Simulation summary

[r²SCAN+rVV10] KTl2RhCl6 in P21/c: volume of the unit cell (20 atoms) = 543.0 Å³
[r2SCAN] NaAlSi in P-6m2: volume of the unit cell (Z = 1) = 71.71 Å³
[PBEsol] MgY2O4 in Imma: volume of the unit cell (28 atoms) = 387.0 Å³
[PBEsol] Ga2AlB2As5 in R3m: volume of the unit cell (hexagonal axes, Z = 3) = 567.2 Å³
[r2SCAN] Fr2KAl3F12 in R-3m: volume of the unit cell (hexagonal axes, 54 atoms) = 832.1 Å³, volume per atom = 15.41 Å³
[PBEsol] Ti3CoS6 in R-3: volume of the unit cell (hexagonal axes) = 467.7 Å³, number of atoms in the cell = 30, volume per atom = 15.59 Å³
[HSE06] LaSnSbO6 in P-31m: volume of the unit cell = 260.2 Å³, number of formula units Z = 2, volume per atom = 14.46 Å³
[PBE+D3(BJ)] CdTiCl6 in C2: volume of the unit cell (16 atoms) = 408.5 Å³
[PBEsol] NiMo5Ir2 in P-4m2: volume of the unit cell = 116.5 Å³, number of atoms in the cell = 8, volume per atom = 14.57 Å³
[r²SCAN+rVV10] Rb2Li3I5 in C2/m: volume of the unit cell = 708.2 Å³, number of formula units Z = 2
[r2SCAN] La2TiAu4O2 in I4/mmm: volume of the unit cell (18 atoms) = 323.6 Å³
[r²SCAN0] thallium bismuth sulfide in R-3m: volume of the unit cell (hexagonal axes) = 325.7 Å³, number of atoms in the cell = 12
[HSE06] K2BiO3F in I4mm: volume of the unit cell (Z = 2) = 233.7 Å³
[PBE] Cs2RbPb3I9 in P-3m1: volume of the unit cell = 782.5 Å³, number of atoms in the cell = 15
[r2SCAN] Fe8Al2Si in C2/m: volume of the unit cell (Z = 2) = 263.6 Å³
[r2SCAN] IrSiP in Pmn21: volume of the unit cell = 91.02 Å³, number of atoms in the cell = 6
[MS1] Ta5Rh in C2/m: volume of the unit cell (12 atoms) = 202.5 Å³
[PBE] KBBF (KBe2BO3F2) in R32: volume of the unit cell (hexagonal axes) = 335.6 Å³, number of formula units Z = 3, volume per atom = 12.43 Å³
[r2SCAN] MgNiCu4Zn2 in P4/mmm: volume of the unit cell (8 atoms) = 100.1 Å³
[r2SCAN] FrK4Br5 in Immm: volume of the unit cell (20 atoms) = 791.9 Å³
[MACE-MPA-0 (machine-learned potential)] IrCo2 in P3m1: volume of the unit cell (Z = 2) = 74.38 Å³
[r2SCAN] Ca2Zr3C2O3 in R-3m: volume of the unit cell (hexagonal axes) = 394.5 Å³, number of atoms in the cell = 30
[PBEsol] Ti3Te in Pm-3n: volume of the unit cell = 134.9 Å³, number of atoms in the cell = 8, volume per atom = 16.86 Å³
[r2SCAN] MgMoRh2 in P4/mmm: volume of the unit cell = 58.69 Å³, number of formula units Z = 1, volume per atom = 14.67 Å³
[r²SCAN+rVV10] TaO2(OH) in Cc: volume of the unit cell (20 atoms) = 200.4 Å³
[MS1] ZrGe5N8 in R-3m: volume of the unit cell (hexagonal axes, 42 atoms) = 451.0 Å³
[r2SCAN] Mo4W5 in P-3m1: volume of the unit cell (9 atoms) = 142.0 Å³
[PBEsol] BaHg2AlGe in C2: volume of the unit cell = 245.8 Å³, number of formula units Z = 2
[HSE06] Ce2Cu2Hg in Cmmm: volume of the unit cell = 234.8 Å³, number of formula units Z = 2
[r2SCAN] Li12Cd6In in R-3: volume of the unit cell (hexagonal axes, Z = 3) = 1053 Å³
[r2SCAN] Sc4AlN3 in Cmcm: volume of the unit cell (Z = 4) = 431.4 Å³
[LDA] TiCr2Mn in F-43m: volume of the unit cell = 184.2 Å³, number of formula units Z = 4